Computed values

## Gd3 O6 Y1 in Ia-3
DFT-HSE06 results
HSE06 Young's modulus: 163 GPa
elastic shear modulus: 62.4 GPa
B (HSE06): 142 GPa